At the DFT (r2SCAN) level, triclinic Y11FeF36 in No. 1 (remark: the magnetic order is undecided) shows a magnetic moment per formula unit of 5.00 μB.

According to hybrid DFT (HSE06), trigonal Ni7Cu2 in No. 162 has a magnetic moment per formula unit of 5.40 μB.

At the MS1 level, tetragonal uranium diantimonide (USb2) in No. 129 shows a magnetic moment per formula unit of 0.00 μB.

At the r2SCAN+rVV10 level, rhombohedral TlHg2TaO6 in No. 148 shows a magnetic moment per formula unit of 0.00 μB.

According to DFT (LDA), Heusler FeCo2Ge in Fm-3m has a magnetic moment per formula unit of 5.59 μB.

At the hybrid DFT (HSE06) level, tetragonal VFe2ScN in No. 123 (remark: another spin order may be lower) shows a magnetic moment per formula unit of 1.52 μB.

According to hybrid DFT (HSE06), trigonal Rh2Ni in No. 164 (remark: another spin order may be lower) has a magnetic moment per formula unit of 1.33 μB.

According to DFT (r2SCAN), orthorhombic La4PtCu3 in No. 25 (remark: the magnetic order is undecided) has a magnetic moment per formula unit of 0.27 μB.